First-principles data

Within MACE-MPA-0 (machine-learned potential), Ba2CaFeO6 (Fm-3m, cubic) is found to have a cell volume V (Z = 4) of 580.4 Å³.

In2MnF4 (I4/mmm, tetragonal) was studied in r²SCAN+rVV10, where its cell volume V (14 atoms) equals 236.4 Å³ and its volume per atom equals 16.89 Å³.

TiTa2Si5Ge (C2) was studied in PET-MAD-S 1.6 (machine-learned potential), where its cell volume V (18 atoms) equals 259.1 Å³ and its volume per atom equals 14.39 Å³.

antiperovskite Sr3PbO (Pm-3m) was studied in r²SCAN0 (remark: doubtful: the cell isn't fully relaxed), where its cell volume V (5 atoms) equals 137.1 Å³.